{"compound": "diamond (C), doped with 10^19 cm⁻³ Be, grown at 1100 °C", "method": "VASP (PBEsol with hybrid band edges)", "supersaturation Δμ [eV]": 3.49}